* NaLaMgH6 [P3]: r2SCAN ΔE<sub>f</sub> -0.45 eV atom⁻¹
* Li<sub>2</sub>HgGeS<sub>3</sub>Se [P1], P1 order with 50% unlike pairs: r²SCAN-L (remark: doubtful: it includes the strain energy of another functional's geometry) ΔE<sub>f</sub> -0.78 eV atom⁻¹
* FeRh<sub>4</sub>Al<sub>3</sub> [P4/mmm]: r2SCAN ΔE<sub>f</sub> -0.94 eV atom⁻¹
* SrSnC [P21/m]: r2SCAN ΔE<sub>f</sub> -0.52 eV atom⁻¹
* Mn<sub>8</sub>Sn<sub>2</sub>B<sub>3</sub> [Pmmn]: r2SCAN ΔE<sub>f</sub> -0.17 eV atom⁻¹
* ordered GaAs<sub>0.75</sub>P<sub>0.25</sub> [P-43m]: r2SCAN ΔE<sub>f</sub> -0.47 eV atom⁻¹
* Ta<sub>6</sub>W [R-3]: PET-OMAD-S (machine-learned potential) ΔE<sub>f</sub> -0.01 eV atom⁻¹
* Ba<sub>7</sub>In<sub>3</sub>O<sub>2</sub> [Cmmm]: r2SCAN ΔE<sub>f</sub> -1.26 eV atom⁻¹